First-principles data

Calculations on Y2ScAlO6 [P4_2, #77] with r²SCAN yield a net moment per formula unit of 0.00 μB.

Calculations on FeB-type YNi [Pnma, #62] with r²SCAN yield a net moment per formula unit of 0.00 μB.

With vdW-DF-cx, we obtain for full-Heusler Co2FeSi a net moment per formula unit of 5.37 μB.

With HSE06, we obtain for perovskite RbVF3 a net moment per formula unit of 0.00 μB.

Calculations on FeIn(AsO4)2 [I-4m2, #119] with r²SCAN+U yield a net moment per formula unit of 0.00 μB.

Calculations on L12 scandium trialuminide [Pm-3m, #221] with r²SCAN yield a net moment per formula unit of 0.00 μB.

With PW91, we obtain for CsCl-type CoFe a net moment per formula unit of 4.52 μB.

Calculations on molybdenum diarsenide (MoAs2) [Pa-3, #205] with LAK (remark: another spin order may be lower) yield a net moment per formula unit of 2.17 μB.

Calculations on CoPt7 [Fm-3m] with HSE06 yield a net moment per formula unit of 5.38 μB.

Calculations on Y4Fe3Bi8 [P-4m2, #115] with PBE (remark: another spin order may be lower) yield a net moment per formula unit of 2.13 μB.

Calculations on hexagonal RbZnF3 [P63/mmc] with r²SCAN yield a net moment per formula unit of 0.00 μB.

With r²SCAN+rVV10, we obtain for thortveitite-type indium digermanate [C2/m, #12] a net moment per formula unit of 0.00 μB.

With r²SCAN, we obtain for CuBe8Sn4Si3P16 [I-4, #82] a net moment per formula unit of 0.00 μB.

With r²SCAN, we obtain for copper manganese tin selenide (Cu2MnSnSe4) [I-4, #82] a net moment per formula unit of 0.00 μB.

With r²SCAN+rVV10, we obtain for 2H-aluminum monophosphide a net moment per formula unit of 0.00 μB.

Calculations on Cs2AgF8 [C2/m, #12] with r²SCAN yield a net moment per formula unit of 1.00 μB.